* tetragonal BaMn$_{2}$CmO$_{6}$ (P4/mmm): r²SCAN+U total magnetic moment 0.00 μB per formula unit, spin polarization at E$_{F}$ 100 %
* orthorhombic BiCm$_{3}$O$_{7}$ (Cmcm): r2SCAN total magnetic moment 0.00 μB per formula unit